{"compound": "anatase titanium dioxide", "system": "N_O-Mg_Ti pair", "method": "r²SCAN", "metastable transition level above valence band (-2/-3) [eV]": 1.42}
{"compound": "BaPd2Zn", "space_group": "R-3m", "method": "GGA-PBEsol", "lowest optical phonon at the zone centre (negative if imaginary) [cm⁻¹]": 55.92, "resistivity from phonons at 300 K (in the basal plane) [μΩ cm]": 9.758, "resistivity from phonons at 300 K (along c) [μΩ cm]": 26.96, "electron-phonon coupling constant λ": 0.223, "electrons' mean free path at 300 K [nm]": 13.72}
{"compound": "RbAlH2", "space_group": "No. 62", "method": "r2SCAN+SOC", "r2SCAN gap with the coupling [eV]": 1.51}
{"compound": "Hf3Zn2In", "space_group": "No. 123", "method": "r²SCAN", "volume [Å³/atom]": 19}
{"compound": "Ba2TlSbO6", "space_group": "I4/m", "method": "PET-OMAD-S (machine-learned potential)", "lowest optical phonon at the zone centre (negative if imaginary) [cm⁻¹]": 28.68}
{"compound": "ordered Cd0.8Zn0.2S", "space_group": "No. 160", "system": "+1.6% (0001) biaxial strain", "method": "r²SCAN", "strain normal to the (0001) plane [%]": -1.346}
{"compound": "BaCu2Sb2", "space_group": "No. 139", "method": "r²SCAN", "computed band gap [eV]": 0.0}
{"compound": "AgBSe2", "space_group": "No. 2", "method": "r2SCAN+rVV10", "elastic constant (C44) [GPa]": 8.1, "elastic constant (C55) [GPa]": 5.9, "elastic constant (C66) [GPa]": 13.4, "elastic constant (C14) [GPa]": -2.3, "elastic constant (C15) [GPa]": 0.7, "elastic constant (C16) [GPa]": -4.5}
{"compound": "Sr2Zn17", "space_group": "R-3m", "method": "r²SCAN", "volume [Å³/atom]": 17}
{"compound": "Cu4HgSn", "space_group": "No. 12", "method": "GGA-PBEsol", "density of states within about 0.2 eV of the Fermi level [states/eV per atom]": 0.263}
{"compound": "HfZr2N4", "space_group": "No. 8", "method": "GGA-PBEsol", "mean electron effective mass [m_e]": 0.67}
{"compound": "Mg4GaSn", "space_group": "No. 12", "method": "r²SCAN", "nearest neighbours (Mg–Mg) [Å]": 3.02, "nearest neighbours (Mg–Ga) [Å]": 3.03, "nearest neighbours (Mg–Sn) [Å]": 3.10}
{"compound": "TaNi4", "space_group": "No. 87", "method": "EAM (force field)", "shear modulus (Hill average) [GPa]": 84.10, "Young's modulus (Hill average) [GPa]": 222.3, "elastic constant C11 [GPa]": 294.3, "elastic constant C12 [GPa]": 141.5, "elastic constant C13 [GPa]": 178.0, "elastic constant C33 [GPa]": 293.1}
{"compound": "Ni9SnSb2", "space_group": "No. 123", "method": "r²SCAN", "states at Fermi level with spin-orbit coupling [per eV per atom]": 0.65}
{"compound": "MgV2(PO4)2(OH)2", "space_group": "No. 2", "method": "r2SCAN+U", "formation energy [eV/atom]": -2.4}
{"compound": "In0.9375Ga0.0625As0.6875Sb0.3125/InAlSb (In content 12.5%) heterojunction, pseudomorphic on InAs0.5625Sb0.4375(001)", "method": "HSE06+SOC", "remark": "a layer has next to no gap", "electron barrier from the first layer into the second [eV]": 1.388, "hole barrier from the first layer into the second [eV]": 0.072, "computed first layer's gap [eV]": -0.099, "computed second layer's gap [eV]": 1.361}
{"compound": "FeSn2F6", "space_group": "No. 2", "method": "r2SCAN+U+rVV10", "elastic constant (C24) [GPa]": -0.7, "elastic constant (C25) [GPa]": -1.2, "elastic constant (C26) [GPa]": -0.1, "elastic constant (C34) [GPa]": 0.5, "elastic constant (C35) [GPa]": 1.1, "elastic constant (C36) [GPa]": 0.4}
{"compound": "Cu2MoSe4", "space_group": "No. 42", "method": "HSE06", "computed band gap [eV]": 1.6}
{"compound": "Ga2Al3P2Sb3", "space_group": "No. 160", "method": "r²SCAN", "remark": "without LO-TO splitting", "highest zone-center phonon frequency [cm-1]": 386}
{"compound": "Pt2CoAl3", "space_group": "No. 123", "system": "-0.75% uniaxial deformation along [110]", "method": "HISS", "volume [Å³/atom]": 13}
{"compound": "R-3m AgScO2 (0001)/P-4m2 AlInP2 (100) [zincblende (110)] interface, fit 3", "method": "r2SCAN+rVV10 with HSE06 band edges", "valence offset (film less substrate) [eV]": -0.915, "conduction offset (film less substrate) [eV]": 0.420}
{"compound": "CsRu(AsO4)2", "space_group": "P-3", "method": "r²SCAN", "net magnetic moment [μB/atom]": 0.0}
{"compound": "MgZrCuZn", "space_group": "F-43m", "method": "r²SCAN", "formation energy [eV/atom]": -0.2}
{"compound": "RuO2F2", "space_group": "No. 92", "method": "r²SCAN", "field gradient Vzz (Ru) [×10²¹ V/m²]": -2.19, "field gradient's asymmetry (Ru)": 0.61, "quadrupole coupling size (Ru) [MHz]": 24.3, "highest NQR line (Ru) [MHz]": 6.86, "field gradient Vzz (O) [×10²¹ V/m²]": 4.84, "field gradient's asymmetry (O)": 0.40}